| Crystal | Space group | Method | E_f [eV/atom] |
|---|---|---|---|
| Ag2SbPS4 | #8 | DFT-r2SCAN | -0.2 |
| Mg2NiCu4Zn | #123 | DFT-r2SCAN | 0.0 |